1. BaSrGa2 (P4/mmm): DFT-r2SCAN conventional cell volume (4 atoms) 126.4 Å³
2. Na2NiTiO4 (Pmma, No. 51): DFT-r2SCAN cell volume 166.6 Å³, number of atoms in the cell 16
3. SiO2 (C2221): MACE-MPA-0 (machine-learned potential) volume of the unit cell (Z = 8) 379.3 Å³, volume per atom 15.80 Å³
4. TiBN (Cmcm, No. 63): DFT-PBE unit-cell volume (Z = 4) 102.6 Å³
5. Ti2RuMo (P4/mmm, No. 123): DFT-PBEsol conventional cell volume 58.75 Å³, number of formula units Z 1, volume per atom 14.69 Å³
6. magnesium metaphosphate (P42/mnm, No. 136): DFT-PBE unit-cell volume (18 atoms) 151.5 Å³
7. AlAsSiS (P3m1, No. 156): rev-vdW-DF2 unit cell volume 90.56 Å³, number of formula units Z 1, volume per atom 22.64 Å³
8. PtAgCu2Al6 (P3m1, No. 156): EAM (force field) volume of the unit cell 167.3 Å³, number of formula units Z 1